Simulation summary

KCu3Te2 (space group C2/m) was studied in HSE06 with spin–orbit coupling, where its thermoelectric power of the undoped crystal at 900 K with density-of-states scattering equals -540 μV K⁻¹.
As4Se8Si (space group F-43m) was studied in HSE06 with spin–orbit coupling, where its thermoelectric power of the undoped crystal at 600 K with density-of-states scattering equals -763 μV K⁻¹ and its thermoelectric power of the undoped crystal at 900 K with density-of-states scattering equals -525 μV K⁻¹.
As2Cu4Sr (space group R-3m) was studied in r2SCAN with spin–orbit coupling (remark: The undoped crystal's own electrons and holes change the coefficient by 10 μV/K or more up to 10²¹ per cm³ at 300 K, up to 10²¹ at 600 K and up to 10²¹ at 900 K, and the second set's often at heavier doping and lower temperature too. Those values, of which some even have their sign reversed, hang on the overlap, and on giving electrons and holes the same relaxation time. r2SCAN can close a real gap. HSE06 gives these bands no gap), where its thermoelectric power of the undoped crystal at 300 K with density-of-states scattering equals -19 μV K⁻¹, its thermoelectric power of the undoped crystal at 600 K with density-of-states scattering equals -30 μV K⁻¹ and its thermoelectric power of the undoped crystal at 900 K with density-of-states scattering equals -35 μV K⁻¹.
Within r2SCAN with spin–orbit coupling, CdHgS2 (space group R3m) (remark: The undoped crystal's own electrons and holes change the coefficient by 10 μV/K or more up to 10¹⁸ per cm³ at 600 K and up to 10¹⁹ at 900 K, and the second set's often at heavier doping and lower temperature too. Those values, of which some even have their sign reversed, hang on the gap, and on giving electrons and holes the same relaxation time. r2SCAN usually makes a gap too narrow. HSE06 gives these bands a gap of 1.11 eV) is found to have a thermoelectric power of the undoped crystal at 300 K with density-of-states scattering of -812 μV K⁻¹, a thermoelectric power of the undoped crystal at 600 K with density-of-states scattering of -378 μV K⁻¹ and a thermoelectric power of the undoped crystal at 900 K with density-of-states scattering of -238 μV K⁻¹.
Within r2SCAN with spin–orbit coupling, HgMg2Te3 (space group Cc) is found to have a thermoelectric power of the undoped crystal at 900 K with density-of-states scattering of -825 μV K⁻¹.
Within r2SCAN with spin–orbit coupling, ScCuSi (space group P-62m) (remark: The undoped crystal's own electrons and holes change the coefficient by 10 μV/K or more up to 10²¹ per cm³ at 300 K, up to 10²¹ at 600 K and up to 10²¹ at 900 K, and the second set's often at heavier doping and lower temperature too. Those values, of which some even have their sign reversed, hang on the overlap, and on giving electrons and holes the same relaxation time. r2SCAN can close a real gap. HSE06 gives these bands no gap) is found to have a thermoelectric power of the undoped crystal at 300 K with density-of-states scattering of -10 μV K⁻¹, a thermoelectric power of the undoped crystal at 600 K with density-of-states scattering of -14 μV K⁻¹ and a thermoelectric power of the undoped crystal at 900 K with density-of-states scattering of -13 μV K⁻¹.
Within HSE, rock-salt samarium monobismuthide is found to have a thermoelectric power of the undoped crystal at 300 K with density-of-states scattering of 0 μV K⁻¹, a thermoelectric power of the undoped crystal at 600 K with density-of-states scattering of 0 μV K⁻¹ and a thermoelectric power of the undoped crystal at 900 K with density-of-states scattering of 0 μV K⁻¹.
Within r2SCAN with spin–orbit coupling, AsInSeZn (space group R3m) (remark: The undoped crystal's own electrons and holes change the coefficient by 10 μV/K or more up to 10¹⁹ per cm³ at 900 K, and the second set's often at heavier doping and lower temperature too. Those values hang on the gap, and on giving electrons and holes the same relaxation time. r2SCAN usually makes a gap too narrow. HSE06 gives these bands a gap of 0.90 eV) is found to have a thermoelectric power of the undoped crystal at 300 K with density-of-states scattering of -894 μV K⁻¹, a thermoelectric power of the undoped crystal at 600 K with density-of-states scattering of -461 μV K⁻¹ and a thermoelectric power of the undoped crystal at 900 K with density-of-states scattering of -306 μV K⁻¹.